Crystal, Space group, System, Theory, Remark, Result
ZnGaInO4, "P2/m, #10", "vacancy–tin complex (V_In–Sn_In), an ordered alloy", HSE06, Sn_In–v_In(+2) can rearrange into a lower defect; the host may rearrange around Sn_In–v_In(+2); a lower state of Sn_In–v_In(+2) may be missing, net spin moment (charge +2) 2 μB
monoclinic HfO2, P21/c, interstitial N, HSE06, N_i can rearrange into a lower defect, net spin moment (charge +3) 0 μB; net spin moment (charge +2) 1 μB; net spin moment (charge +1) 0 μB; net spin moment (charge 0) 1 μB; net spin moment (charge -1) 0 μB
HfZrO4, Pc, "Ga on Hf's site next to W on Hf's site, an ordered alloy", HSE06, some electrons of Ga_Hf–W_Hf(-7) may be the host's own; Ga_Hf–W_Hf(-7) may not be converged; the host may rearrange around Ga_Hf–W_Hf(-7); a level of Ga_Hf–W_Hf may be missing, net spin moment (charge -7) 0 μB
GaN, -, zinc–cadmium complex (Zn_Ga–Cd_Ga), HSE06, -, net spin moment (charge 0) 2 μB; net spin moment (charge -1) 1 μB; net spin moment (charge -2) 0 μB
monoclinic Ga2O3, -, nitrogen–beryllium complex (N_O–Be_Ga), HSE06, -, net spin moment (charge -1) 1 μB; net spin moment (charge -2) 0 μB